DFT results

Calculations on Y4Mg3Ni2 in P2/m with r²SCAN yield a single-crystal elastic constant C46 of 0.3 GPa.
With r²SCAN, we obtain for CoNi3Pt in P21/m a single-crystal elastic constant C46 of 15.6 GPa.
With r²SCAN, we obtain for Zr2Ni4ZnAl in P-3m1 a single-crystal elastic constant C11 of 246 GPa, a single-crystal elastic constant C12 of 126 GPa, a single-crystal elastic constant C13 of 111 GPa, a single-crystal elastic constant C33 of 242 GPa, a single-crystal elastic constant C44 of 56.1 GPa and a single-crystal elastic constant C14 of 6.5 GPa.
With r2SCAN+rVV10, we obtain for C8H4ClN2OTl in P21/c a single-crystal elastic constant C44 of 12.1 GPa, a single-crystal elastic constant C55 of 2.8 GPa, a single-crystal elastic constant C66 of 5.5 GPa, a single-crystal elastic constant C15 of -0.1 GPa, a single-crystal elastic constant C25 of 0.4 GPa and a single-crystal elastic constant C35 of 1.8 GPa.